Simulation summary

[r2SCAN+rVV10] Nb4InTe4Se4 [R3m, No. 160]: fully spin-polarised energy range at the top of the valence band = 0.18 eV, opposite-spin conduction band edge above the CBM = 0.07 eV
[r2SCAN] AgSnO5As (100) surface [C2/c, No. 15], outermost layer O, subsurface O and AgSnOAs, from the bulk band edges: surface IP = 6.35 eV
[HSE06] chalcopyrite ZnSiAs2 [I-42d, No. 122], +2.4% uniaxial deformation along [001]: average strain perpendicular to the loading direction = -0.737 %
[r2SCAN+U+rVV10] GeV2I6 [C2/m, No. 12]: in-plane electron effective mass = 0.63 mₑ, m*_DOS (electrons) = 0.73 mₑ, N_c at room temperature = 1.6e+19 cm⁻³, separation between the lowest conduction band and the next one of the same spin = 0.17 eV, opposite-spin CB edge relative to the overall CB minimum = 0.09 eV, hole effective mass = 1.7 mₑ
[r2SCAN+U] MoWFe2Ba4O12 [C2, No. 5]: VB1–VB2 splitting in the spin channel of the VBM = 0.00 eV
[r2SCAN+rVV10] ordered SnSb0.5As1.5 (01-12) surface [P-3m1, No. 164]: surface energy σ = 0.54 J/m^2
[r2SCAN] Cu4P3Se4 [P-1, No. 2]: single-crystal elastic constant C44 = 29.4 GPa, single-crystal elastic constant C55 = 23.1 GPa, single-crystal elastic constant C66 = 18.0 GPa, single-crystal elastic constant C14 = -2.2 GPa, single-crystal elastic constant C15 = -8.8 GPa, single-crystal elastic constant C16 = 4.8 GPa
[r2SCAN+rVV10 shifted to the HSE06 gap] C4H6CdClN3O3S [P-1, No. 2]: RI at 589 nm (25° from the c axis) = 1.64, refractive index at 589 nm for light polarized at 16° to b = 1.77, index of refraction at 39° to the a-axis for a wavelength of 589 nm = 1.78